Computed values

| Crystal | Space group | Method | Remark | Bulk/shear modulus ratio | Longitudinal sound velocity [km/s] | S-wave velocity VS [km/s] | Average speed of sound [km/s] | Debye temperature [K] | Minimal lattice thermal conductivity (k_min) [W/m-K] |
|---|---|---|---|---|---|---|---|---|---|
| MgIrPd2B | P4/mmm | r²SCAN | metallic, and in good metals electrons carry most of the heat | 2.60 | 5.12 | 2.58 | 2.89 | 357 | 0.98 |
| Zr2GeSb | R-3m | r²SCAN | metallic, and in good metals electrons carry most of the heat | 1.87 | 5.13 | 2.87 | 3.19 | 336 | 0.75 |